Computed values

At the r²SCAN+rVV10 level, orthorhombic PdK₂TeSe (Imm2) shows a distance to the convex hull of 14 meV/atom, an energy of cohesion of 3.28 eV/atom, a theoretical density of 4.45 g/cc and a formation energy per atom including spin-orbit coupling of -0.971 eV/atom.